We ran DFT (r2SCAN) on orthorhombic GdScO3 (uniaxial [001] strain of -2%) and found that its lowest optical phonon frequency at Γ (imaginary shown as negative) is 85.94 cm⁻¹.